First-principles data

Formula; Space group; Method; Remark; Mean linear thermal expansion coefficient at 300 K [10⁻⁶/K]; Mean Grüneisen parameter at 300 K; Heat capacity at constant pressure at 300 K [J/(mol K)]; Entropy at 298.15 K [J/(mol K)]
cubic Pt4In7Sn intermetallic; P-43m, #215; r²SCAN; -; 11.90; 2.057; 301.3; 515.0
Li6H5F; C2/m; GGA-PBEsol; doubtful; 28.45; 1.189; 179.2; 125.3
cubic Y4SbAs3; Pm-3m, #221; r²SCAN; -; 10.28; 1.541; 193.84; 285.12
B2 HfRu; -; r²SCAN; -; 6.121; 1.646; 48.10; 66.76